Computed values

DD-RSH-CAM run on Sr2BN2F in Pnma, Sr-site vacancy, Wyckoff 4c, x = 0.18, y = 0.25, z = 0.52 finished: transition level ε(2+/+) measured from the VBM = 1.08 eV, transition level ε(2+/+) measured down from the CBM = 3.92 eV, transition level ε(+/-) measured from the VBM = 1.21 eV, transition level ε(+/-) measured down from the CBM = 3.79 eV, transition level ε(-/2-) measured from the VBM = 1.58 eV, transition level ε(-/2-) measured down from the CBM = 3.42 eV
HSE06 run on Na6CdCl8 in Fm-3m, Cl self-interstitial finished: transition level ε(+/0) measured from the VBM = 1.82 eV, transition level ε(+/0) measured down from the CBM = 3.78 eV, transition level ε(0/-) measured from the VBM = 2.46 eV, transition level ε(0/-) measured down from the CBM = 3.14 eV
r²SCAN with HSE06 band edges run on HP2-SiS2, P replacing S, at (0.41, 0.14, 0.58) on a 4e lattice site finished: transition level ε(+/0) measured from the VBM = 0.71 eV, transition level ε(+/0) measured down from the CBM = 3.15 eV, transition level ε(0/-) measured from the VBM = 2.20 eV, transition level ε(0/-) measured down from the CBM = 1.66 eV
HSE06 run on stannite Cu2HgSiTe4, Li replacing Hg finished: transition level ε(0/-) measured from the VBM = 0.02 eV, transition level ε(0/-) measured down from the CBM = 0.82 eV
r²SCAN with HSE06 band edges run on CuAlTeS in Cc, S vacancy finished: transition level ε(2+/0) measured from the VBM = 0.13 eV, transition level ε(2+/0) measured down from the CBM = 2.35 eV, transition level ε(0/-) measured from the VBM = 1.42 eV, transition level ε(0/-) measured down from the CBM = 1.07 eV, transition level ε(-/2-) measured from the VBM = 1.98 eV, transition level ε(-/2-) measured down from the CBM = 0.50 eV
HSE06 run on stannite-type CuZn2InSe4, Cu-site vacancy finished: transition level ε(0/-) measured from the VBM = 0.06 eV, transition level ε(0/-) measured down from the CBM = 1.37 eV
r²SCAN with HSE06 band edges run on Ba(OH)Br in Pnma, Br self-interstitial finished: transition level ε(+/0) measured from the VBM = 2.03 eV, transition level ε(+/0) measured down from the CBM = 3.72 eV, transition level ε(0/-) measured from the VBM = 2.26 eV, transition level ε(0/-) measured down from the CBM = 3.49 eV
r²SCAN with HSE06 band edges run on PtS in P4_2/mmc, Cl replacing S (remark: further charges may be stable) finished: transition level ε(+/0) measured from the VBM = 1.63 eV, transition level ε(+/0) measured down from the CBM = 0.02 eV
r²SCAN+rVV10 with HSE06 band edges run on CdZnTe2 in Cm, Zn-site vacancy, 2a position with (x, y, z) = (0.49, 0, 0.49) finished: transition level ε(2+/0) measured from the VBM = 0.07 eV, transition level ε(2+/0) measured down from the CBM = 1.76 eV, transition level ε(0/-) measured from the VBM = 0.21 eV, transition level ε(0/-) measured down from the CBM = 1.63 eV, transition level ε(-/2-) measured from the VBM = 0.47 eV, transition level ε(-/2-) measured down from the CBM = 1.37 eV
r2SCAN run on HfO2 in Pca21, In on Hf's site (remark: some electrons of In_Hf(-3) may be the host's own; the host may rearrange around In_Hf(-3)) finished: transition level ε(-/3-) measured from the VBM = 4.83 eV
r²SCAN with HSE06 band edges run on Mg3BN3 in P6_3/mmc, Li replacing Mg, Wyckoff 4f, x = 1/3, y = 2/3, z = 0.12 (remark: further charges may be stable) finished: transition level ε(0/-) measured from the VBM = 1.14 eV, transition level ε(0/-) measured down from the CBM = 1.39 eV
HSE06 run on ZnTiF6 in R-3, Zn-on-Ti antisite defect finished: transition level ε(-/2-) measured from the VBM = 2.84 eV, transition level ε(-/2-) measured down from the CBM = 3.71 eV
HSE06 run on Y3Ga5O12 in Ia-3d, O self-interstitial finished: transition level ε(+/0) measured from the VBM = 1.04 eV, transition level ε(+/0) measured down from the CBM = 4.30 eV, transition level ε(0/2-) measured from the VBM = 3.48 eV, transition level ε(0/2-) measured down from the CBM = 1.87 eV
HSE06 run on Zn3Se2S in Cc, Se-on-Zn antisite defect, 4a position with (x, y, z) = (0.0, 0.24, 0.51) (remark: further charges may be stable) finished: transition level ε(2+/+) measured from the VBM = 0.19 eV, transition level ε(2+/+) measured down from the CBM = 2.49 eV, transition level ε(+/0) measured from the VBM = 0.69 eV, transition level ε(+/0) measured down from the CBM = 1.98 eV, transition level ε(0/2-) measured from the VBM = 1.99 eV, transition level ε(0/2-) measured down from the CBM = 0.68 eV
DD-RSH-CAM run on Ba2VN3 in Cmce, S replacing N, site (0, 0.1, 0.37), multiplicity 8, Wyckoff letter f (remark: further charges may be stable) finished: transition level ε(+/0) measured from the VBM = 1.64 eV
r²SCAN with HSE06 band edges run on Ca3Zn3Te2O12 garnet, Ca-on-Zn antisite defect finished: transition level ε(+/0) measured from the VBM = 0.75 eV, transition level ε(+/0) measured down from the CBM = 3.48 eV